CuGaTeSe (space group Cc), nitrogen atom occupying a selenium lattice site by r²SCAN+rVV10 with HSE06 band edges => transition level above valence band (0/-1) 0.04 eV, transition level below conduction band (0/-1) 1.32 eV
Cu7Zn4Al (space group P-1) by r²SCAN => shear modulus 43.0 GPa, Young's modulus 117 GPa, Poisson ratio 0.36, density 8.23 g/cm³, hydrostatic bulk modulus 138 GPa, universal anisotropy index 2.5
Pd$_{2}$Au$_{2}$Bi intermetallic (space group P4/mbm), (100) slab, 10.8 Å slab by HSE => calculated band gap 0.00 eV
SnSiO$_{4}$ (space group F$\bar{4}$3m) by PBEsol+D3(BJ) => calculated band gap 2.92 eV